DFT results

Ru host with Br solute | r2SCAN | dγ_SF/dc: -49.081 mJ/m² per at.% | SF energy of the undoped metal: 702.062 mJ/m² | volume change per solute atom: 5.021 Å³
Cu host with Os solute | r2SCAN | dγ_SF/dc: 1.44 mJ/m² per at.% | SF energy of the undoped metal: 51.1 mJ/m² | volume change per solute atom: 3.76 Å³